Calculated properties

crystal & space group & system & functional & remark & result & expt. \\
\hline
tetragonal ordered Ta0.5Nb0.5Ni7 & P4/mmm, tetragonal & - & r²SCAN & - & E above hull 33 meV atom⁻¹; cohesive energy E_c 5.09 eV/atom; electronic DOS g(E_F) 0.75 per eV per atom; band-structure Sommerfeld coefficient γ_band 14.08 mJ/(mol K²); ρ 10.06 g/cm³; formation energy with SOC -0.124 eV/atom & - \\
corundum-type Tl2O3 & - & - & r²SCAN & - & E above hull 23 meV atom⁻¹; cohesive energy E_c 3.30 eV/atom; electronic DOS g(E_F) 0.04 per eV per atom; band-structure Sommerfeld coefficient γ_band 0.55 mJ/(mol K²); ρ 10.54 g/cm³; formation energy with SOC -0.722 eV/atom & Tl2O3 (Ia-3): cohesive energy = 3.12 eV per atom (heats of formation), formation enthalpy = -390.6 kJ/mol (298 K); Tl2O3 (amorphous): density = 9.65 g/cm³ (294 K) \\
Mg8Au2Ga & Immm & - & r²SCAN & - & E above hull 32 meV atom⁻¹; cohesive energy E_c 2.45 eV/atom; electronic DOS g(E_F) 0.28 per eV per atom; band-structure Sommerfeld coefficient γ_band 7.2 mJ/(mol K²); ρ 5.07 g/cm³; formation energy with SOC -0.338 eV/atom & - \\
monoclinic FeRhS4 (010) & P21/c, monoclinic & 11.0 Å film & PBEsol+DMFT & - & linear specific heat coefficient γ 19.446 mJ/(mol K²) & - \\
orthorhombic SrLaAu3 & Cmcm, orthorhombic & - & PBEsol, harmonic, at constant volume & - & PBEsol harmonic phonon heat capacity C_V at 298 K 123.0 J/(mol K) & - \\
non-crystalline HfO2-TiO2 (molar ratio 65:35) & - & - & r2SCAN+rVV10 & a learned potential made the glass & lattice vibrational entropy at 300 K 2.29 k_B per atom; zero-point vibrational energy (ZPVE) 70.5 meV atom⁻¹ & - \\
tetragonal CaCoSb2 & P4/nmm, tetragonal & - & PBEsol+DMFT & - & linear specific heat coefficient γ 11.632 mJ/(mol K²) & - \\
NiAsS & Pca21 & - & r²SCAN & - & E above hull 0.0 meV atom⁻¹; cohesive energy E_c 3.87 eV/atom; electronic DOS g(E_F) 0.42 per eV per atom; band-structure Sommerfeld coefficient γ_band 2.94 mJ/(mol K²); ρ 5.96 g/cm³ & NiAsS (gersdorffite, P213): density = 5.98 g/cm³ \\
cubic CoMn2Te4 & Fd-3m, cubic & - & r²SCAN & - & E above hull 78 meV atom⁻¹; cohesive energy E_c 3.24 eV/atom; electronic DOS g(E_F) 0.46 per eV per atom; band-structure Sommerfeld coefficient γ_band 7.56 mJ/(mol K²); ρ 6.22 g/cm³; formation energy with SOC -0.335 eV/atom & - \\
D019 Fe3Ga & P63/mmc, hexagonal & - & PBEsol+DMFT & - & linear specific heat coefficient γ 85.92 mJ/(mol K²) & - \\
monoclinic CoGe2 (100) & C2/m, monoclinic & 3.6 Å film & PBEsol+DMFT & - & linear specific heat coefficient γ 5.727 mJ/(mol K²) & - \\
tetragonal Rh2ZnSn & P4/mmm, tetragonal & - & r²SCAN & - & E above hull 45 meV atom⁻¹; cohesive energy E_c 4.39 eV/atom; electronic DOS g(E_F) 0.30 per eV per atom; band-structure Sommerfeld coefficient γ_band 2.80 mJ/(mol K²); ρ 10.79 g/cm³; formation energy with SOC -0.481 eV/atom & - \\
Pd13Ga5 with 3/10 of the Ga sublattice occupied by Sb & - & - & r²SCAN & - & relative volume of formation -11.0 %; formation enthalpy -0.519 eV/atom; decomposition energy (compound minus competing phases) 0.019 eV/atom & - \\
FeRh6Pt2 & P42/mnm & - & r²SCAN & - & E above hull 44 meV atom⁻¹; cohesive energy E_c 5.48 eV/atom; electronic DOS g(E_F) 1.19 per eV per atom; band-structure Sommerfeld coefficient γ_band 25.29 mJ/(mol K²); ρ 14.05 g/cm³; formation energy with SOC -0.078 eV/atom & - \\
tetragonal Ta4Ru5Ga & P4/mmm, tetragonal & - & r²SCAN & - & E above hull 89 meV atom⁻¹; cohesive energy E_c 7.05 eV/atom; electronic DOS g(E_F) 0.61 per eV per atom; band-structure Sommerfeld coefficient γ_band 14.3 mJ/(mol K²); ρ 14.09 g/cm³; formation energy with SOC -0.439 eV/atom & - \\
Sr2Au3 & Immm & - & r²SCAN & - & E above hull 35 meV atom⁻¹; cohesive energy E_c 3.54 eV/atom; electronic DOS g(E_F) 0.41 per eV per atom; band-structure Sommerfeld coefficient γ_band 4.80 mJ/(mol K²); ρ 9.73 g/cm³; formation energy with SOC -0.764 eV/atom & - \\